Simulation summary

| Compound | Symmetry | Method | Total spin moment per formula unit [μB] |
|---|---|---|---|
| ZrW2B4 | Immm | r2SCAN | 0.00 |